r²SCAN run on Sc2Zr3Al3 in Pm finished: states at the Fermi level per eV per atom of its element (Sc 3d) = 0.70, states at the Fermi level per eV per atom of its element (Zr 4d) = 0.78, states at the Fermi level per eV per atom of its element (Al 3p) = 0.24
r2SCAN+rVV10 run on Y8GeSb4Se3 in R-3m finished: states at the Fermi level per eV per atom of its element (Y 4d) = 0.37, states at the Fermi level per eV per atom of its element (Ge 4s) = 0.002, states at the Fermi level per eV per atom of its element (Ge 4p) = 0.11, states at the Fermi level per eV per atom of its element (Sb 5s) = 0.002, states at the Fermi level per eV per atom of its element (Sb 5p) = 0.082, states at the Fermi level per eV per atom of its element (Se 4p) = 0.046
r²SCAN run on HfTi2Pd4As4 in Pm finished: states at the Fermi level per eV per atom of its element (Hf 5d) = 0.14, states at the Fermi level per eV per atom of its element (Ti 3d) = 0.39, states at the Fermi level per eV per atom of its element (Pd 4d) = 0.072, states at the Fermi level per eV per atom of its element (As 4s) = 0.004, states at the Fermi level per eV per atom of its element (As 4p) = 0.072
r²SCAN run on BaSr2Ga in P4/mmm finished: states at the Fermi level per eV per atom of its element (Ba 5d) = 0.70, states at the Fermi level per eV per atom of its element (Sr 4d) = 0.36, states at the Fermi level per eV per atom of its element (Ga 4s) = 0.026, states at the Fermi level per eV per atom of its element (Ga 4p) = 0.60